DFT results

Crystal	Space group	System	Functional	Result
BaMnB$_2$O$_5$(11-1) surface	P2$_1$/c, #14	terminated by a half-occupied layer of Ba over O, from the bulk band edges	r2SCAN+U	surface electron affinity χ 0.32 eV
Al$_3$PAsSb	Cm, #8	at 1.5 GPa	TASK	calculated energy gap 1.65 eV